Task: estimate the GGA-PBEsol result for L12 Al3Sc ((110)-plane biaxial strain: -3%).
Answer: volume 16.1 Å^3/atom